## stannite-type Cu<sub>2</sub>ZnSiS<sub>4</sub>
DFT (r2SCAN) results
volume of the conventional unit cell (16 atoms): 286.3 Å³